DFT results

formula	symmetry	method	result
C16H20CuMo6N6O22	#2	r2SCAN+rVV10	C24 -19.5 GPa; C25 9.9 GPa; C26 -12.9 GPa; C34 -17.3 GPa; C35 3.3 GPa; C36 -10.7 GPa
BiAsTeSe2	#160	r2SCAN+rVV10 and r2SCAN	maximum longitudinal piezoelectric modulus e 0.93 C/m2; largest longitudinal piezoelectric charge coefficient 30.5 pC/N; maximum shear piezoelectric charge constant 38.7 pC/N; absolute value of the hydrostatic piezoelectric modulus dh 22.7 pC/N; effective g33 along the optimum direction 143 mV m/N; maximum thickness-mode electromechanical coupling coefficient k_t² 11.6 %
ScPuO4	#166	r2SCAN+U	main component Vzz of the EFG tensor at Sc -4.09 ×10²¹ V/m²; EFG asymmetry parameter η at the Sc site 0.00; abs(CQ) for Sc 21.8 MHz; highest Sc NQR frequency 4.66 MHz
SrAu2Ga5	#12	DFT (r2SCAN)	E_f -0.39 eV/atom